1. infinite-layer LaNiO$_2$, -3% biaxial strain in the (100) plane, other dimensions held: SevenNet-0 (machine-learned potential) lowest zone-center optical phonon frequency (negative if imaginary) -69.92 cm⁻¹
2. rhombohedral Al$_3$Ga$_4$P$_3$Sb$_4$ (R3m, #160): SevenNet-l3i5 (machine-learned potential) lowest zone-center optical phonon frequency (negative if imaginary) 30.24 cm⁻¹
3. YCuRh2C (P4/mmm): PET-OMat-S (machine-learned potential) lowest zone-center optical phonon frequency (negative if imaginary) -129.3 cm⁻¹
4. tetragonal CdGa$_2$Zr (P4/mmm, #123): PET-OMat-S (machine-learned potential) lowest zone-center optical phonon frequency (negative if imaginary) 106.0 cm⁻¹
5. rhombohedral Se (R-3), at 6 GPa: r2SCAN+D3(BJ) lowest zone-center optical phonon frequency (negative if imaginary) 99.42 cm⁻¹
6. orthorhombic IrMo$_2$Pd$_5$ (Amm2, #38): DFT-PBEsol lowest zone-center optical phonon frequency (negative if imaginary) 80.49 cm⁻¹
7. Zr2MoAu (Fm-3m), +3% biaxial strain in the (001) plane: DFT-HSE06 lowest zone-center optical phonon frequency (negative if imaginary) 114.4 cm⁻¹
8. rhombohedral CaFNSr (R3m, #160): DFT-PBEsol lowest zone-center optical phonon frequency (negative if imaginary) 93.54 cm⁻¹
9. Hf3ZrS8 (C2/m): DFT-PBEsol lowest zone-center optical phonon frequency (negative if imaginary) 15.48 cm⁻¹
10. orthorhombic AuBTi (Cmcm, #63): PET-OMAD-S (machine-learned potential) lowest zone-center optical phonon frequency (negative if imaginary) 110.7 cm⁻¹
11. In4NPAs2 (P-42m): DFT-HSE06 lowest zone-center optical phonon frequency (negative if imaginary) 64.85 cm⁻¹
12. rhombohedral Cl$_6$In$_2$RbSc (R3, #146): DFT-HSE06 lowest zone-center optical phonon frequency (negative if imaginary) 35.34 cm⁻¹
13. orthorhombic GeO$_4$Pb (Pnc2, #30): DFT-r2SCAN lowest zone-center optical phonon frequency (negative if imaginary) 96.18 cm⁻¹
14. wolframite-type scandium tantalate (P2/c, #13): DFT-PBEsol lowest zone-center optical phonon frequency (negative if imaginary) 112.7 cm⁻¹
15. trigonal Pb$_2$SSnTe$_2$ (P3m1, #156), +1.6% biaxial strain in the (0001) plane, other dimensions held: DFT-PBEsol lowest zone-center optical phonon frequency (negative if imaginary) -29.85 cm⁻¹
16. wurtzite beryllia (P6$_3$mc, #186), -2.25% uniaxial strain along [0001]: DFT-r2SCAN lowest zone-center optical phonon frequency (negative if imaginary) 345.6 cm⁻¹, κ$_l$,avg (300 K) 374.9 W/mK, phonon thermal conductivity κ$_{ph}$ in the plane normal to c at 300 K 368.7 W/mK, c-axis phonon thermal conductivity κ$_{ph}$ at T = 300 K 387.3 W/mK, mean phonon thermal conductivity κ$_{ph}$ at 300 K, excluding phonon-isotope scattering 383.3 W/mK; vs experiment: unstrained BeO (P63mc): thermal conductivity = 250 W/(m K) (substrate); unstrained BeO (bromellite, P63mc): thermal conductivity = 370 W/(m K) (in the basal plane); unstrained BeO (wurtzite, P63mc): thermal conductivity = 260 W/(m K)